Computed values

Cu₂MgSnSSe₃ (Cm) by r2SCAN+rVV10 -> ΔE_f -0.65 eV atom⁻¹
FeCoSi (iron cobalt silicide) (Pnma) by LDA -> electronic DOS in a window of about ±0.4 eV centered on the Fermi energy 1.256 states/eV per atom, spin polarization near the Fermi level -16.58 %, largest local spin magnetic moment μ_spin 0.626 μB